Simulation summary

At the r2SCAN+rVV10 level, SrMo2N3 in C2/m shows a unit cell volume (Z = 2) of 150.0 Å³. According to PBEsol, VTaGe4 in Pmc21 has a unit cell volume of 189.9 Å³ and a number of atoms in the cell of 12.